* InAuSe2 (P-421m): r²SCAN hole Fröhlich polaron binding energy 25 meV, large-polaron binding energy for electrons 16 meV
* 2H-tungsten(IV) sulfide (P63/mmc): r²SCAN hole Fröhlich polaron binding energy 0.1 meV, large-polaron binding energy for electrons 0.1 meV